First-principles data

compound & method & remark & result \\
\hline
glassy As$_{25}$Se$_{54}$Te$_{21}$ & r2SCAN+rVV10 & a learned potential made the glass & harmonic heat capacity (100 K) 0.211 J/(g K); harmonic heat capacity (150 K) 0.243 J/(g K); harmonic heat capacity (200 K) 0.259 J/(g K); harmonic heat capacity (250 K) 0.267 J/(g K); harmonic heat capacity (300 K) 0.272 J/(g K); harmonic heat capacity (400 K) 0.276 J/(g K) \\
glassy Ge$_{41}$As$_{25}$Se$_{34}$ & r2SCAN+rVV10 & a learned potential made the glass & harmonic heat capacity (100 K) 0.224 J/(g K); harmonic heat capacity (150 K) 0.271 J/(g K); harmonic heat capacity (200 K) 0.294 J/(g K); harmonic heat capacity (250 K) 0.306 J/(g K); harmonic heat capacity (300 K) 0.314 J/(g K); harmonic heat capacity (400 K) 0.321 J/(g K) \\
glassy P$_8$Se$_{92}$ & r2SCAN+rVV10 & a learned potential made the glass & harmonic heat capacity (500 K) 0.325 J/(g K); harmonic heat capacity (600 K) 0.327 J/(g K) \\
amorphous In50Sn27Ga14Al9 oxide & r2SCAN+rVV10 & a learned potential made the glass & harmonic heat capacity (500 K) 0.460 J/(g K); harmonic heat capacity (600 K) 0.475 J/(g K) \\
glassy 80.8SnO$_2$-15.5ZnO-3.6Ga$_2$O$_3$ (mol%) & r2SCAN+rVV10 & a learned potential made the glass & harmonic heat capacity (500 K) 0.459 J/(g K); harmonic heat capacity (600 K) 0.475 J/(g K) \\
amorphous Ge50Sb13Si7S30 & r2SCAN+rVV10 & a learned potential made the glass & harmonic heat capacity (100 K) 0.228 J/(g K); harmonic heat capacity (150 K) 0.289 J/(g K); harmonic heat capacity (200 K) 0.323 J/(g K); harmonic heat capacity (250 K) 0.343 J/(g K); harmonic heat capacity (300 K) 0.356 J/(g K); harmonic heat capacity (400 K) 0.370 J/(g K) \\
glassy 21.3Ga$_2$O$_3$-20.6In$_2$O$_3$-41.1SnO$_2$-17ZnO (mol%) & r2SCAN+rVV10 & a learned potential made the glass & harmonic heat capacity (100 K) 0.176 J/(g K); harmonic heat capacity (150 K) 0.259 J/(g K); harmonic heat capacity (200 K) 0.323 J/(g K); harmonic heat capacity (250 K) 0.371 J/(g K); harmonic heat capacity (300 K) 0.406 J/(g K); harmonic heat capacity (400 K) 0.450 J/(g K) \\
glassy 31.6ZrO$_2$-30.5HfO$_2$-13La$_2$O$_3$-24.9TiO$_2$ (mol%) & r2SCAN+rVV10 & a learned potential made the glass & harmonic heat capacity (500 K) 0.442 J/(g K); harmonic heat capacity (600 K) 0.456 J/(g K) \\
glassy 71SnO$_2$-16WO$_3$-13ZnO (mol%) & r2SCAN+rVV10 & a learned potential made the glass & harmonic heat capacity (100 K) 0.158 J/(g K); harmonic heat capacity (150 K) 0.233 J/(g K); harmonic heat capacity (200 K) 0.290 J/(g K); harmonic heat capacity (250 K) 0.334 J/(g K); harmonic heat capacity (300 K) 0.366 J/(g K); harmonic heat capacity (400 K) 0.409 J/(g K) \\
amorphous Ge31Te50Se19 & r2SCAN+rVV10 & a learned potential made the glass & harmonic heat capacity (500 K) 0.243 J/(g K); harmonic heat capacity (600 K) 0.244 J/(g K) \\
melt-quenched amorphous Fe$_{51}$Co$_{34}$Ta$_{15}$ & r²SCAN & a learned potential made the glass; some cells are partly ordered & harmonic heat capacity (100 K) 0.189 J/(g K); harmonic heat capacity (150 K) 0.249 J/(g K); harmonic heat capacity (200 K) 0.279 J/(g K); harmonic heat capacity (250 K) 0.295 J/(g K); harmonic heat capacity (300 K) 0.304 J/(g K); harmonic heat capacity (400 K) 0.314 J/(g K) \\
glassy 43.2Al$_2$O$_3$-40HfO$_2$-16.8La$_2$O$_3$ (mol%) & r2SCAN+rVV10 & a learned potential made the glass & harmonic heat capacity (500 K) 0.498 J/(g K); harmonic heat capacity (600 K) 0.518 J/(g K) \\